DFT results

SrTiB₂O₆ [R3̄] (for T = 600 K) was studied in DFT (r2SCAN), where its median speed (heat carriers along the worst direction) equals 2.2 km/s and its median lifetime (heat carriers along the worst direction) equals 3.5 ps. Sb4O2S2TeSe [Cm] (-2% uniaxial strain along [010]) was studied in PET-OMat-S+D3(BJ) (machine-learned potential), where its volume equals 22.6 Å³ per atom. Within DFT-PBEsol, PtPdH₆ [R3̄] (+0.8% (101̄0) biaxial strain) is found to have a calculated band gap of 0.00 eV. KPrSiS4 [P21] was studied in r²SCAN+rVV10 (remark: 4f levels left out), where its energy above hull equals 0.0 meV/atom and its density equals 3.17 g/cm³. Experiment gives KPrSiS4 (monoclinic) a density of 3.161 g/cm³ (single crystal, X-ray density). Within DFT-PBEsol, Ba₄PBiSe [I4mm] is found to have a volume of 41.9 Å³ per atom. Al₇BN₈(001) [Cm] (outermost layer N, subsurface Al₂N, from the bulk band edges) was studied in DFT (r2SCAN), where its surface ionization energy equals 5.81 eV. YPt8Ag3 [R3m] was studied in DFT (r2SCAN), where its mean interband ε2 from 800 to 2500 nm equals 51. Within r²SCAN+U+rVV10, MnNa₆Br₆Cl₂ [Fm3̄m] is found to have a mean field temperature of 1.3 K, a Curie Weiss temperature of -3.9 K and a magnon bandwidth of 0.27 meV. Within r²SCAN+DMFT at 600 K with a fixed double counting, paramagnetic, Ca3Ni4B4N3 [I4/mmm] is found to have a paramagnet's gap by DMFT of 0.0 eV, a mass enhancement by DMFT of 1.11, an electronic heat capacity coefficient γ by DMFT, per formula unit of 12.7 mJ/(mol K²), a largest instantaneous local moment along one axis by DMFT of 1.00 μB and a paramagnet's largest lasting local moment along one axis by DMFT of 0.03 μB. C14 Laves phase Tc₂Sc [P6₃/mmc] was studied in DFT (r2SCAN), where its density equals 7.95 g/cm³, its energy above competing phases equals -109 meV/atom, its cohesive energy equals 5.84 eV/atom and its states at Fermi level equals 1.04 per eV per atom. gamma′-Co₃W was studied in DFT (r2SCAN), where its site moments (W) equals -0.18 μB and its site moments (Co) equals 0.48 μB. Within evGW0@r²SCAN, CsK4CuO2S [P4/mmm] is found to have a calculated smallest direct gap of 2.959 eV. InSnICl2 [P1] was studied in r²SCAN+rVV10, where its electron mass (at 16° from the normal to the ab plane) equals 0.24 m_e, its electron mass (at 9° from [1−10]) equals 1.6 m_e and its electron mass (at 16° from [110]) equals 2.6 m_e. Within DFT (LDA), SnSe2 [Pbcn] (remark: without LO-TO splitting) is found to have a highest zone-center phonon of 209 cm⁻¹. Ga₂ZnPtLa [Imm2] was studied in DFT (r2SCAN), where its width of hyperbolic range equals 0.00 eV and its mean interband ε2 from 800 to 2500 nm equals 37. Within rev-vdW-DF2, beta-PbO [Pbcm] is found to have a shear modulus (Hill average) of 10.23 GPa, a Young's modulus (Hill average) of 27.06 GPa and a Poisson's ratio (Hill average) of 0.322.